DFT results

Task: estimate the r²SCAN result for ZrCo<sub>4</sub>P<sub>2</sub> (P4<sub>2</sub>/mnm).
Answer: bulk modulus 202 GPa

Task: estimate the r²SCAN result for a V<sub>O</sub><sup>0</sup> center in zinc oxide (F-43m) (O-rich).
Answer: unrelaxed formation energy 4.43 eV and change of net moment 0.0 μB

Q: What does r²SCAN give for Rb<sub>2</sub>Li<sub>3</sub>GaO<sub>4</sub> (Ibam)?
A: The energy of formation is -1.93 eV per atom.

Q: What does r²SCAN+rVV10 give for C<sub>9</sub>H<sub>10</sub>ClN<sub>3</sub>O (P-1)?
A: The electrons per atom (filled shells, C 2p) is 2.7, the band centre from the valence band top (filled shells, C 2p) is -5.49 eV, the electrons per atom (filled shells, H 1s) is 0.7, the band centre from the valence band top (filled shells, H 1s) is -5.88 eV, the electrons per atom (filled shells, O 2p) is 4.7 and the band centre from the valence band top (filled shells, O 2p) is -3.02 eV.

Q: What does r²SCAN+U give for Rb<sub>3</sub>V<sub>2</sub>F<sub>7</sub> (I4/mmm)?
A: The net moment is 0.00 μB per atom.

Q: What does r²SCAN give for ScRh3P2 (C2/m)?
A: The unscreened plasma energy of free electrons is 2.21 eV, the least unscreened plasma energy over polarisations is 1.12 eV, the lowest plasmon is 20.60 eV, the sunlight absorbed by an opaque piece is 47 %, the daylight through a 10 nm film is 22 % and the width of hyperbolic range is 0.00 eV.

Q: What does r²SCAN+rVV10 give for Sr<sub>3</sub>As<sub>4</sub> (110) on monoclinic Al<sub>2</sub>O<sub>3</sub> (100)?
A: The work of separation is 0.49 J/m², the shortest distance across is 2.48 Å and the interface dipole is 0.13 eV.

Q: What does r²SCAN give for CaYPS (R3m)?
A: The bulk modulus is 70 GPa.

Task: estimate the LDA result for Rb2TiCl4Br2 (I4/mmm) (+2.4% biaxial strain in the (001) plane).
Answer: energy relative to the unstrained cell 1.961 meV/atom and mean in-plane stress, positive in tension 0.513 GPa

Task: estimate the GGA-PBEsol result for Al<sub>6</sub>As<sub>5</sub>Sb (P3m1).
Answer: transverse speed of sound in a polycrystal 3.068 km/s and elastic Debye temperature 353.5 K

Q: What does r²SCAN+rVV10 give for a Na<sub>2</sub>AuBi(310) slab (Cmcm) (terminated by Bi over Na, from the bulk band edges)?
A: The surface electron affinity is 3.12 eV.

Q: What does PBEsol+DMFT give for BaSr<sub>2</sub>Cu<sub>3</sub>O<sub>6</sub> (C2/m)?
A: The largest lasting moment of a d shell in the paramagnet is 0.221 μB, the largest instantaneous moment of a d shell is 0.900 μB and the mass enhancement of the quasiparticles is 1.345.

Task: estimate the r²SCAN+rVV10 result for BaCa<sub>2</sub>SbAs (P4mm).
Answer: field gradient Vzz (As) 5.41 ×10²¹ V/m², field gradient's asymmetry (As) 0.00, quadrupole coupling size (As) 40.7 MHz and highest NQR line (As) 20.3 MHz

Q: What does r²SCAN+rVV10 give for C<sub>12</sub>H<sub>8</sub>O<sub>14</sub>Sr<sub>2</sub> (P-1)?
A: The mean Bader basin volume (Sr) is 16.4 Å³, the mean Bader basin volume (H) is 2.9 Å³, the mean Bader basin volume (C) is 7.2 Å³ and the mean Bader basin volume (O) is 16.6 Å³.

Task: estimate the r²SCAN+rVV10 result for Na2CePaSe4 (P2/m).
Answer: nearest neighbours (Pa–Se) 2.91 Å, nearest neighbours (Ce–Se) 2.98 Å and nearest neighbours (Na–Se) 2.99 Å

Task: estimate the r²SCAN+rVV10 result for K<sub>2</sub>Pb<sub>2</sub>Te<sub>2</sub>S (C2/m).
Answer: mean Bader basin volume (K) 23.1 Å³, mean Bader basin volume (Pb) 34.5 Å³, mean Bader basin volume (Te) 52.7 Å³ and mean Bader basin volume (S) 36.8 Å³

Task: estimate the r²SCAN+U result for ZnMnP<sub>2</sub>O<sub>7</sub> (P-1).
Answer: elastic constant (C44) 42.0 GPa, elastic constant (C55) 70.2 GPa, elastic constant (C66) 68.7 GPa, elastic constant (C14) 3.1 GPa, elastic constant (C15) 8.1 GPa and elastic constant (C16) -0.1 GPa

Task: estimate the r²SCAN result for Ca<sub>2</sub>(O<sub>2</sub>)Cl<sub>2</sub> (C2/m).
Answer: shear modulus 12 GPa and Young's modulus 29 GPa

Task: estimate the GFN1-xTB (tight binding) result for Sn<sub>4</sub>SiGe<sub>3</sub> (Cm) (remark: without LO-TO splitting).
Answer: top optical phonon 370 cm⁻¹

Q: What does r²SCAN give for TaCrB<sub>2</sub> (Amm2)?
A: The reflectance (450 nm) is 45 %, the reflectance (550 nm) is 50 %, the reflectance (633 nm) is 50 % and the reflectance (650 nm) is 51 %.

Task: estimate the GGA-PBEsol result for Hf2VIn (P4/mmm) (+0.5% biaxial strain in the (001) plane).
Answer: reflectance at 589 nm 50.02 %, refractive index at 589 nm 4.168, extinction coefficient at 589 nm 2.578, refractive index at 193 nm 1.162 and extinction coefficient at 193 nm 1.951

Q: What does r²SCAN+rVV10 give for CsScUSe<sub>5</sub> (Cmcm)?
A: The bulk over shear modulus is 2.05, the longitudinal sound speed is 3.11 km/s, the transverse sound speed is 1.69 km/s, the mean sound speed is 1.89 km/s, the Debye temperature is 184 K and the minimum lattice thermal conductivity is 0.39 W/(m K).

Q: What does r²SCAN+rVV10 give for NaClO<sub>2</sub>·3H<sub>2</sub>O (P-1)?
A: The mean electron mass is 2.40 electron masses.

Task: estimate the r²SCAN result for 155Gd Mössbauer spectroscopy of BaGd<sub>2</sub>Sc<sub>2</sub>O<sub>7</sub> (P4<sub>2</sub>/mnm).
Answer: isomer shift against a source in SmPd3 (Gd) 0.53 mm/s, quadrupole coupling (Gd) 4.45 mm/s, field gradient Vzz (Gd) 10.1 ×10²¹ V/m² and field gradient's asymmetry (Gd) 0.47